Simulation summary

compound, symmetry, theory, remark, result
Nb1 Sb1 Zn1, P4/nmm, r2SCAN+rVV10, -, magnetic moment per formula unit 0.00 μB
Bi3 Ca3 Rh2, Cmcm, r²SCAN, -, total spin moment 0.00 μB/formula unit
CsMgVBr6, C2, r2SCAN+U+rVV10, -, total magnetic moment 2.00 μB per formula unit
Cd2 Cu1 In1 S4, Pmn21, r²SCAN, -, magnetic moment per formula unit 0.00 μB
In1 Mn1 Sn1, P4/nmm, PBE, -, net magnetic moment 0.00 μB/formula unit
Al1 O3 Ti1, Pnma, SCAN+rVV10, other calculations of this phase find no net moment, net moment 1.0 μB/formula unit
marcasite-type MnSb2, -, r²SCAN, -, magnetic moment 0.00 μB per formula unit
double perovskite La2CoFeO6, P21/c, r²SCAN, -, net moment 4.91 μB/formula unit
Cd1 O5 Se2, P21/c, r2SCAN+rVV10, -, total magnetic moment per formula unit 0.00 μB
Rb3Au2Br, I4/mmm, r2SCAN+rVV10, -, magnetic moment per formula unit 0.00 μB
La1 Mo1 N3, P4mm, r2SCAN+D4, -, total spin moment per formula unit 0.00 μB
Al1 As2 In1 Se1 Zn1, Cm, HSE06, -, net moment 0.00 μB/formula unit
CdI2-type VI2, P-3m1, LDA+U, other calculations of this phase find no net moment, magnetic moment 3.0 μB/formula unit
B6 Sc1 W2, R-3m, PBE, -, magnetic moment 0.00 μB/formula unit
Br4 Cu1 Sr1, I4/mcm, r²SCAN, another spin order may be lower, net moment per formula unit 1.00 μB
Ca3NiGe3, C2/m, r²SCAN, -, total spin moment 0.00 μB/formula unit
Co1 Cu1 Ni1 O4, Pnma, PBE+U, another spin order may be lower, total spin moment 2.02 μB per formula unit
TlI-type SnS, -, HSE06+D3, -, total spin moment per formula unit 0.00 μB
Al1 Fe3 Y2, P63/mmc, r²SCAN, other calculations of this phase find no net moment, total magnetic moment 5.85 μB per formula unit
B3 Ba1 Na1 O6, C2221, r²SCAN, -, net moment 0.00 μB/formula unit
Ga2 Os1, Fddd, r²SCAN, -, net magnetic moment 0.00 μB per formula unit
Ag3 Li4 O6 V1, R3, PBE+U, -, magnetic moment 0.00 μB/formula unit
Ir2 Rh1 Sn3 Th3, P3m1, r²SCAN, the magnetic order is undecided, magnetic moment 1.93 μB per formula unit
FeSi-type RuSi, -, r²SCAN, -, magnetic moment per formula unit 0.00 μB
Bi1 Mg3 N1, P63/mmc, r2SCAN+rVV10, the magnetic order is undecided, net moment per formula unit 0.07 μB
NiFe, Fd-3m, PBEsol, -, total magnetic moment 3.21 μB per formula unit
Ca2Fe3RuGe4, P1, r²SCAN, the magnetic order is undecided, total magnetization per formula unit 0.00 Bohr magnetons
RhCu, Pmma, PBE, another spin order may be lower, magnetic moment 0.75 μB per formula unit
PbCl2·2H2O, Cm, r²SCAN, -, net moment 0.00 μB/formula unit
Br2 F1 La1, Pnma, r²SCAN, -, magnetic moment 0.00 μB/formula unit
Mn3Si, Pm-3n, PBEsol+SOC, other calculations of this phase find no net moment, net moment per formula unit 1.67 μB
TiCu2, Cmcm, HSE06, other calculations of this phase find no net moment, net magnetic moment 1.39 μB/formula unit